First-principles data

compound; space group; system; theory; remark; result
Rb₃KMg₂Cl₈; P-3m1; -; r2SCAN+rVV10; -; "electron density of states mass 0.45 m_e; effective density of conduction states at 300 K 7.6e+18 per cm³; distance to the next conduction band 1.79 eV; hole mass 30 m_e; hole density of states mass 20 m_e; effective density of valence states at 300 K 2.3e+21 per cm³"
Ag₆Zn₆Sn; C2/m; neutral Sn-on-Zn antisite defect (SnZn) (site 2 of 2), calculated in a cell of 26 atoms; r²SCAN; -; "mean outward shift of the defect site's first shell of neighbours 0.095 Å; largest shift of a host atom 0.131 Å"
SrCaSbF₂; I4mm; -; r²SCAN; -; states at Fermi level with spin-orbit coupling 0.14 per eV per atom
C₂Cl₁₆Si₆; P-1; -; MS-PBEl; -; theoretical smallest direct gap 5.100 eV
ZnBeGe₂N₄; I-4; -; r²SCAN; -; "density 5.59 g/cm³; energy above competing phases 38 meV/atom; cohesive energy 4.54 eV/atom"
LaMoO4; I41/a; -; HSE06; -; theoretical band gap 1.70 eV
Ba₄CaSb₃O₁₂; Im-3m; -; r²SCAN; -; formation energy -2.46 eV/atom
CaScAg₄; Cmmm; -; r²SCAN; -; "states at the Fermi level per eV per atom of its element (Ca 3d) 0.49; states at the Fermi level per eV per atom of its element (Sc 3d) 1.29; states at the Fermi level per eV per atom of its element (Ag 4d) 0.026"
CrMo₂Se₄S₂; Pc; at T = 300 K; r2SCAN+rVV10; "metallic, and in good metals electrons carry most of the heat; the lattice part leaves out scattering by electrons, so may be too high"; "lattice thermal conductivity 31 W/(m K); isotopically pure lattice thermal conductivity 34 W/(m K); lattice thermal conductivity in 100 nm grains 14 W/(m K); lattice thermal diffusivity 16 mm²/s; isochoric heat capacity 1.92 MJ/(m³ K); heat capacity weighted anharmonic linewidth percent of frequency 0.38"
rhombohedral PZT 50/50 (Pb₂ZrTiO₆); R3m; Pb-site Ce, site at 0 0 0.5, multiplicity 3, Wyckoff letter a; r2SCAN with HSE06 band edges; further charges may be stable; "transition level above valence band (+2/+1) 1.62 eV; transition level below conduction band (+2/+1) 2.26 eV"
C₃₀H₂₄N₁₀O₂; P-1; -; HSE06; -; "theoretical least direct gap 2.98 eV; theoretical band gap with spin-orbit coupling 2.96 eV"
SrB₅O₇F₃; Cmc2₁; -; r²SCAN; signs depend on the cell's orientation; "second-harmonic coefficient (d31) -1.06 pm/V; second-harmonic coefficient (d33) 0.85 pm/V; second-harmonic coefficient (d32) 0.35 pm/V"
perovskite praseodymium scandate; -; -; r²SCAN; -; "vibrational free energy (50 K) 60 meV/atom; vibrational free energy (100 K) 58 meV/atom; vibrational free energy (200 K) 49 meV/atom; vibrational free energy (298 K) 32 meV/atom; vibrational free energy (600 K) -59 meV/atom; vibrational free energy (1000 K) -235 meV/atom"
LaPt₂Si₂; P4/nmm; -; r²SCAN; -; volume 18.3 Å³/atom
ZrGa₃; I4/mmm; -; r²SCAN; -; "unscreened plasma energy of free electrons 5.25 eV; least unscreened plasma energy over polarisations 4.93 eV; lowest plasmon 15.29 eV; sunlight absorbed by an opaque piece 44 %; daylight through a 10 nm film 14 %; width of hyperbolic range 0.00 eV"
BaCuSb₂; P4/nmm; -; r2SCAN+rVV10; -; "absorption of a small sphere in water (400 to 700 nm) 22 μm²/μm³; absorption of a small sphere in water (700 to 1350 nm) 4.4 μm²/μm³"